DFT results

At the HSE level, alpha-O4SrU shows a HSE06 maximum zone-center phonon frequency without the non-analytical term correction of 722 cm-1, a Raman scattering efficiency of the strongest peak above 50 cm⁻¹ (HSE06) of 859.6 10⁻⁹ per cm and steradian, a sum of HSE06 scattering efficiencies of all Raman peaks above 50 cm⁻¹ excluding longitudinal optical phonons of 1639.1 10⁻⁹ per cm and steradian, an integrated intensity of the strongest Raman mode normalized to the total spectral area, calculated with HSE06 of 52 % and a position of the strongest Raman peak (HSE06) of 517 cm-1.